Calculated properties

PET-MAD-S 1.6 (machine-learned potential) run on NaSi2N3 (space group Cmc21) finished: unit-cell volume = 252.5 Å³, number of formula units Z = 4
PBEsol run on HfZrVTiO8 (space group Pm) finished: cell volume (12 atoms) = 218.3 Å³, volume per atom = 18.19 Å³